Computed values

r²SCAN+rVV10 run on CsSnCl₃ (cesium tin trichloride) in R3c finished: unit cell volume (hexagonal axes, Z = 6) = 1007 Å³, volume per atom = 33.58 Å³
MACE-MPA-0 (machine-learned potential) run on Heusler Ni₂MnIn finished: unit cell volume (16 atoms) = 224.4 Å³